Computed values

DFT-PBE predicts that LaCuOS [P4/nmm, tetragonal] has a unit cell volume (Z = 2) of 136.7 Å³.
HISS predicts that Li3CoNi5Ge3 [Imm2] has a unit cell volume (Z = 2) of 258.5 Å³ and a volume per atom of 10.77 Å³.
PET-OMat-S (machine-learned potential) gives Ta₂WMoC₄ [Amm2, orthorhombic] a unit cell volume of 176.0 Å³, a number of formula units Z of 2 and a volume per atom of 11.00 Å³.
PET-OMAD-S (machine-learned potential) gives Sr₂AgMg [Amm2, orthorhombic] a unit cell volume (8 atoms) of 270.9 Å³.
DFT-HSE06 gives RuCuAl2 [R3m] a unit cell volume (hexagonal axes) of 166.9 Å³, a number of formula units Z of 3 and a volume per atom of 13.91 Å³.
DFT-r2SCAN predicts that FeB [P6̄m2, hexagonal] has a unit cell volume of 16.04 Å³, a number of formula units Z of 1 and a volume per atom of 8.020 Å³.
r²SCAN+U predicts that CaAgCrF₆ [P3̄1c, trigonal] has a unit cell volume (18 atoms) of 261.2 Å³.
DFT-r2SCAN predicts that Cu₂SiSeS₂ [Imm2, orthorhombic] has a unit cell volume (12 atoms) of 222.4 Å³ and a volume per atom of 18.53 Å³.
MACE-MPA-0 (machine-learned potential) gives LiAlH₄ [P4̄3m, cubic] a unit cell volume (6 atoms) of 68.91 Å³ and a volume per atom of 11.49 Å³.
rev-vdW-DF2 gives MoReS₂Te₂ [P6̄m2, hexagonal] a unit cell volume of 127.4 Å³ and a number of formula units Z of 1.
DFT-PBE gives MgHfTa₂O₆ [P1, triclinic] a unit cell volume of 117.0 Å³, a number of formula units Z of 1 and a volume per atom of 11.70 Å³.
DFT-r2SCAN predicts that Hf₄Pt₂In₅ [P2/m, monoclinic] has a unit cell volume (Z = 1) of 231.1 Å³.
DFT-HSE06 gives AgNO₃ [R3̄c, rhombohedral] a unit cell volume (hexagonal axes, Z = 6) of 418.5 Å³ and a volume per atom of 13.95 Å³.
DFT-r2SCAN gives RbLaO₂ [R3̄m, rhombohedral] a unit cell volume (hexagonal axes) of 237.4 Å³ and a number of formula units Z of 3.
DFT-PBE predicts that VReF₆ [R3̄, rhombohedral] has a unit cell volume (hexagonal axes) of 362.4 Å³ and a number of formula units Z of 3.
DFT-PBEsol predicts that SrGaSnH [P3m1, trigonal] has a unit cell volume of 85.58 Å³ and a number of atoms in the cell of 4.